Computed values

With DFT-r2SCAN, we obtain for H$_{4}$MgNi$_{4}$Pr (Pmn2$_{1}$, no. 31) an E_above_hull of 84 meV/atom, a N(E$_{F}$) of 0.20 per eV per atom, a bare electronic specific heat coefficient γ of 4.7 mJ/(mol K²), a mass per unit volume of 6.61 g/cm3 and a non-4f contribution to the total magnetic moment of 0.00 μB per formula unit.

Calculations on Mn$_{3}$Ni$_{2}$Pt$_{3}$ (Immm, no. 71) with DFT-r2SCAN yield an E_above_hull of 74 meV/atom, a cohesive energy per atom of 5.00 eV per atom, a N(E$_{F}$) of 0.35 per eV per atom, a bare electronic specific heat coefficient γ of 6.56 mJ/(mol K²), a mass per unit volume of 13.22 g/cm3 and a ΔE$_{f}$ with SOC of -0.483 eV per atom.

With DFT-r2SCAN, we obtain for double perovskite Ca$_{2}$FeO$_{6}$Re an E_above_hull of 0.0 meV/atom, a cohesive energy per atom of 5.77 eV per atom, a N(E$_{F}$) of 0.34 per eV per atom, a bare electronic specific heat coefficient γ of 8.1 mJ/(mol K²), a mass per unit volume of 6.09 g/cm3 and a ΔE$_{f}$ with SOC of -2.419 eV per atom.

With DFT-r2SCAN, we obtain for EuO$_{8}$TiV$_{2}$ (C2, no. 5) an E_above_hull of 23 meV/atom, a cohesive energy per atom of 6.20 eV per atom, a N(E$_{F}$) of 0.52 per eV per atom, a bare electronic specific heat coefficient γ of 14.6 mJ/(mol K²) and a mass per unit volume of 4.26 g/cm3.

Calculations on iron(II) sulfite (FeSO$_{3}$) (R$\bar{3}$, no. 148) with r²SCAN+U yield a phonon entropy S$_{ph}$(50 K) of 6.0 J/(mol K), a phonon entropy S$_{ph}$(100 K) of 24.5 J/(mol K), a phonon entropy S$_{ph}$(200 K) of 64.0 J/(mol K), a phonon entropy S$_{ph}$(298 K) of 96.0 J/(mol K), a phonon entropy S$_{ph}$(600 K) of 167.0 J/(mol K) and a phonon entropy S$_{ph}$(1000 K) of 226.5 J/(mol K).

Calculations on Hf3Co2Ir (P4/mmm) with DFT-r2SCAN yield an E_above_hull of 22 meV/atom, a cohesive energy per atom of 6.55 eV per atom, a N(E$_{F}$) of 0.52 per eV per atom, a bare electronic specific heat coefficient γ of 7.44 mJ/(mol K²), a mass per unit volume of 14.2 g/cm3 and a ΔE$_{f}$ with SOC of -0.616 eV per atom.

Calculations on Sr5CaTe6 (C2/m) with r²SCAN+rVV10 yield a phonon entropy S$_{ph}$(50 K) of 89 J/(mol K), a phonon entropy S$_{ph}$(100 K) of 232 J/(mol K), a phonon entropy S$_{ph}$(200 K) of 419 J/(mol K), a phonon entropy S$_{ph}$(298 K) of 534 J/(mol K), a phonon entropy S$_{ph}$(600 K) of 742 J/(mol K) and a phonon entropy S$_{ph}$(1000 K) of 894 J/(mol K).

Calculations on Fe$_{2}$HfSi$_{2}$ (Pbcm, no. 57) with DFT-r2SCAN yield a phonon entropy S$_{ph}$(50 K) of 7.0 J/(mol K), a phonon entropy S$_{ph}$(100 K) of 31.5 J/(mol K), a phonon entropy S$_{ph}$(200 K) of 84.5 J/(mol K), a phonon entropy S$_{ph}$(298 K) of 125.5 J/(mol K), a phonon entropy S$_{ph}$(600 K) of 206.5 J/(mol K) and a phonon entropy S$_{ph}$(1000 K) of 269.0 J/(mol K).